crystal & symmetry & case & method & remark & result \\
\hline
tungsten aluminum sulfide (WAlS$_{4}$) & P2$_{1}$/c & - & PET-OMAD-S (machine-learned potential) & - & elastic-constant Debye temperature T$_{D}$ 384.4 K \\
intermetallic YIn$_{2}$ & Cmmm & - & r²SCAN & - & elastic stiffness constant C$_{44}$ 47.1 GPa; elastic stiffness constant C$_{55}$ 46.0 GPa; elastic stiffness constant C$_{66}$ 42.6 GPa \\
Mn2RuSn & I-4m2 & - & PBEsol & - & current-weighted electron mean free path at room temperature 11 nm; absolute spin polarisation of the current 10 % \\
Sr2ZrO4 & Pbam & Nb on Zr's site & r2SCAN with HSE06 band edges & - & unpaired-spin count for q = +1 0.00; unpaired-spin count for q = 0 1 \\
YBi(PO4)2 & I-4m2 & interstitial O & r2SCAN with HSE06 band edges & - & zero-phonon line (ZPL) for electron capture at q = 0 3.35 eV; d$_{FC}$ (electron capture, initial charge state 0) 3.43 eV \\
lithium niobium oxide (LiNb$_{2}$O$_{5}$) & P1 & ($\bar{1}$12) slab & r²SCAN & perhaps lowered by a distortion & E$_{surf}$ 1.0 J/m² \\
melt-quenched amorphous 41.9SnO$_{2}$-20.3In$_{2}$O$_{3}$-14.9Ga$_{2}$O$_{3}$-23WO$_{3}$ (mol%) & - & - & r2SCAN+rVV10 & a learned potential made the glass & ion-clamped dielectric constant 4.07; ε(0) 14.5 \\
rubidium thallium bromide (RbTlBr$_{2}$) & P4/mmm & - & r2SCAN shifted to the HSE06 gap + spin-orbit coupling & - & long-wavelength limit of the optical refractive index n$_{∞}$ 2.10; electronic contribution to the dielectric constant 4.39; real refractive index (589 nm) 2.21; static electronic birefringence 0.005; optical anisotropy Δn (589 nm) 0.013; direct absorption onset at α = 1 μm⁻¹ 3.13 eV \\
CuLiP$_{2}$N$_{4}$ & I$\bar{4}$ & - & r²SCAN & - & ΔH$_{f}$ -0.6 eV/atom \\
mercury zinc selenide (Hg$_{3}$Zn$_{2}$Se$_{5}$) & R3m & - & PET-MAD-S 1.6 (machine-learned potential) & - & minimum optical phonon frequency ω$_{min}$ at the Γ point (imaginary modes negative) 18.73 1/cm; mean phonon thermal conductivity κ$_{ph}$ at a temperature of 300 K 0.671 W m-1 K-1; lattice thermal conductivity perpendicular to the c axis at room temperature 0.827 W m-1 K-1; κ$_{ph}$ ∥ c at room temperature 0.360 W m-1 K-1; κ$_{l}$,avg (300 K, no isotope scattering) 0.679 W m-1 K-1 \\
BaH$_{2}$O & P4/nmm & - & r²SCAN & - & density-of-states mass of conduction electrons 0.53 m_e; effective density of states in the conduction band at room temperature 9.7e+18 cm^-3; energy separation to the next conduction band 0.79 eV; effective mass (holes) 5.8 m_e; density of states effective mass of holes 7.1 m_e; N$_{v}$ at room temperature 4.8e+20 cm^-3 \\
strontium lead tin oxide (SrPbSn$_{2}$O$_{6}$) & R3 & +1.6% uniaxial strain along [0001] & HSE06+BSE & - & binding energy E$_{b}$ of the lowest-energy direct exciton 0.477 eV; excitation energy of the lowest-lying bright excitonic state 3.462 eV; 589 nm refractive index with excitonic contributions included 2.219 \\